First-principles data

Compound  Symmetry  Method  Result
AcLuS3  Cmcm, #63  r²SCAN+rVV10  unit cell volume 489.4 Å³; number of formula units Z 4; volume per atom 24.47 Å³
CsCl-type YIr  -  r2SCAN  volume of the conventional unit cell 39.90 Å³; number of formula units Z 1
B1 tantalum(IV) carbide  -  revPBE  unit cell volume (Z = 4) 90.82 Å³; volume per atom 11.35 Å³
Hf2SiGe  Pmn21, #31  PBEsol  volume of the unit cell 137.8 Å³; number of formula units Z 2